Computed values

We ran PET-OMAD-S (machine-learned potential) on CaSnO3 [R-3] and found that its unit cell volume (hexagonal axes, Z = 6) is 399.5 Å³.
When cubic ZrIrZnIn [F-43m] is calculated with MACE-MPA-0 (machine-learned potential), the unit cell volume is 281.5 Å³, the number of atoms in the cell is 16 and the volume per atom is 17.59 Å³.
We ran r2SCAN+rVV10 on tetragonal CaBe2N2 [I4/mcm] and found that its unit cell volume (40 atoms) is 420.8 Å³ and its volume per atom is 10.52 Å³.
We ran DFT-r2SCAN on Sc4InN5 [Immm] and found that its unit cell volume is 234.4 Å³ and its number of formula units Z is 2.